First-principles data

r2SCAN+U+rVV10 predicts that FeOsCl8 (P2) has a net magnetic moment of 0.00 μB per formula unit.